DFT results

r²SCAN predicts that Sr2Mg4Sn3Ge [P-4m2] has a calculated band gap with SOC of 0.00 eV.
HSE gives HgZn₁₅Ga₂Al₂S₁₆Cl₁₂ [P2] a calculated band gap with SOC of 2.55 eV.
r²SCAN+rVV10 gives LaAuBi [C2/m] a calculated band gap with SOC of 0.00 eV.
r²SCAN gives Yb7Al5Ge8 [C2/m] a calculated band gap with SOC of 0.00 eV.